First-principles data

Task: estimate the r2SCAN+DMFT at 600 K result for monoclinic AgCoNiO₄Pd [P2/m] (double counting: following, bands: r2scan, kelvin: 600).
Answer: sensitivity of the electrical resistivity to a factor-of-ten decrease in the assumed scattering rate 59 %

Q: What does r2SCAN+DMFT at 600 K with a fixed double counting give for tetragonal CoFe₃ [P4/mmm]?
A: The sensitivity of the electrical resistivity to a factor-of-ten decrease in the assumed scattering rate is 11 %, the DMFT-calculated S²/ρ in the PM phase at 600 K is 0.0 μW/(cm K²) and the paramagnetic DMFT electronic thermal conductivity at 600 K is 20.6 W/(m·K).